Calculated properties

## wurtzite cadmium sulfide [P6_3mc]
PBE results
volume of the unit cell (4 atoms): 103.7 Å³
volume per atom: 25.93 Å³